Computed values

CsBaP (P4/nmm) / mBEEF / cell volume 261.5 Å³ / number of atoms in the cell 6
MgCaO2 (R-3m) / DFT-PBEsol / cell volume (hexagonal axes, 12 atoms) 137.2 Å³
LaAlGe (I4_1md) / r2SCAN+rVV10 / cell volume 280.0 Å³ / number of formula units Z 4
BP (P4_2/mnm) / GFN1-xTB (tight binding) / cell volume (8 atoms) 101.9 Å³ / volume per atom 12.73 Å³
Fe3Ni (R-3m) / MACE-MPA-0 (machine-learned potential) / cell volume (hexagonal axes, Z = 3) 140.5 Å³
Tl4BaCu3O6 (C2/m) / r2SCAN+U+rVV10 / cell volume (Z = 2) 562.0 Å³ / volume per atom 20.07 Å³
CoAg2Cu (P4/mmm) / DFT-r2SCAN / cell volume 57.73 Å³ / number of atoms in the cell 4 / volume per atom 14.43 Å³
Cd3Sn2MgO6 (P4mm) / rVV10 / cell volume 202.0 Å³ / number of formula units Z 1
V5SnB2 (I4/mcm) / DFT-r2SCAN / cell volume (32 atoms) 397.4 Å³
AuGa (Pnma) / DFT-r2SCAN / cell volume (Z = 4) 142.0 Å³
PdAs2 (Pa-3) / r2SCAN+rVV10 / cell volume 216.7 Å³ / number of formula units Z 4
α-Bi / DFT-PBE / cell volume (hexagonal axes) 221.2 Å³ / number of atoms in the cell 6
MgVP2 (P6_3/mmc) / DFT-PBE / cell volume 129.0 Å³ / number of atoms in the cell 8
Ga2NAs (P-4m2) / DFT-PBEsol / cell volume 65.62 Å³ / number of atoms in the cell 4
wurtzite GaAs (P63mc) / GFN1-xTB (tight binding) / cell volume (Z = 2) 96.34 Å³
GeClBr (C2/m) / DFT (LDA) / cell volume (12 atoms) 307.6 Å³
In4Ga2As3Sb3 (P3m1) / DFT-PBEsol / cell volume 354.0 Å³ / number of formula units Z 1 / volume per atom 29.50 Å³
Cs5ClI4 (Immm) / MACE-MPA-0 (machine-learned potential) / cell volume (20 atoms) 1117 Å³
Hf6In2N (Fm-3m) / DFT-r2SCAN / cell volume 701.3 Å³ / number of formula units Z 4
hcp Pt (P6_3/mmc) / DFT-r2SCAN / cell volume (2 atoms) 31.03 Å³ / volume per atom 15.52 Å³
CsTiO2 (I-42d) / r2SCAN+U / cell volume (Z = 4) 305.3 Å³
Mg5In (Amm2) / DFT-PBEsol / cell volume 269.9 Å³ / number of formula units Z 2
RbScMo2O8 (P-3m1) / DFT-r2SCAN / cell volume (Z = 1) 220.9 Å³
Cd3Te2Se (Imm2) / r2SCAN+rVV10 / cell volume (12 atoms) 388.9 Å³ / volume per atom 32.41 Å³
ZrGe2CuN (P4/mmm) / PET-OMAD-S (machine-learned potential) / cell volume 77.86 Å³ / number of atoms in the cell 5
Y6InAlN8 (P-42m) / DFT-PBEsol / cell volume 263.6 Å³ / number of formula units Z 1
MgCoGa2 (I4/mmm) / DFT-r2SCAN / cell volume (8 atoms) 114.2 Å³
ScTlS2 (R-3m) / PET-OMat-S (machine-learned potential) / cell volume (hexagonal axes) 283.2 Å³ / number of atoms in the cell 12
Cs2CeAsS3Cl2 (Pnma) / r2SCAN+rVV10 / cell volume 1088 Å³ / number of atoms in the cell 36
TiN / revPBE / cell volume (8 atoms) 78.01 Å³
K2BaSi4 (Ima2) / DFT-PBE / cell volume (Z = 8) 1729 Å³
LaOSe (I4/mmm) / DFT-r2SCAN / cell volume 258.7 Å³ / number of formula units Z 4 / volume per atom 21.56 Å³